Calculated properties

formula & space group & theory & result \\
\hline
monoclinic NaTl2GaBr4 & P2/m, monoclinic & r²SCAN+rVV10 & distance between the nearest sodium and bromine atoms 3.00 angstrom; distance between the nearest gallium and bromine atoms 3.09 angstrom; distance between the nearest thallium and bromine atoms 3.25 angstrom \\
orthorhombic AgTeBr4 & Cccm, orthorhombic & r²SCAN+rVV10 & ħω_p (intraband, unscreened) 4.08 eV; smallest principal Drude plasma energy ħω_p 0.27 eV; lowest plasmon energy ħω_pl 3.38 eV; energy width of the transparent range above the plasmon 0.00 eV; LSPR quality factor −ε′/ε″ (λ = 633 nm) 0.09; solar absorptance at zero transmittance 49 % \\
monoclinic K4GeO3(NH2)2 & P21/c, monoclinic & DFT (r2SCAN) & second-order elastic constant C44 9.3 GPa; second-order elastic constant C55 18.8 GPa; second-order elastic constant C66 11.2 GPa; second-order elastic constant C15 1.3 GPa; second-order elastic constant C25 0.0 GPa; second-order elastic constant C35 -1.1 GPa \\
trigonal Gd2GeAt2 & P-3m1, trigonal & r²SCAN+rVV10 & Ge 4p electron count per atom (filled states) 3.3; occupied Ge 4p band centre relative to the VBM -1.02 eV; At 6p electron count per atom (filled states) 5.2; occupied At 6p band centre relative to the VBM -3.03 eV \\
orthorhombic SrCaMgAsBi & Cmc21, orthorhombic & DFT (r2SCAN) & shear modulus (VRH average) 24.65 GPa; Young's modulus (Voigt–Reuss–Hill average) 61.02 GPa; Poisson's ratio (Voigt–Reuss–Hill average) 0.238; polycrystalline longitudinal elastic wave velocity v_l 3.881 km/s; aggregate shear-wave velocity V_S 2.277 km/s \\
monoclinic ICl & P21/c, monoclinic & r²SCAN+rVV10 shifted to the HSE06 gap & zero-frequency electronic refractive index 2.35; high-frequency relative permittivity 5.54; refractive index n (λ = 589 nm) 2.58; Δn(λ → ∞) 0.592; optical anisotropy Δn (589 nm) 0.773; Abbe number 6.8 \\
ScNbB2 & Amm2 & DFT (PBEsol) & ρ_calc 5.54 g/cm³; formation energy ΔE_cp relative to the most competing phases 121 meV atom⁻¹; DOS at E_F 0.62 per eV per atom \\
triclinic NbSe2IBr & P-1, triclinic & r²SCAN+rVV10 shifted to the HSE06 gap & n (λ = 589 nm, E at 16° to c) 2.71; RI at 589 nm (almost normal to the bc plane) 3.02; refractive index n at 9° from [010] (λ = 589 nm) 3.10 \\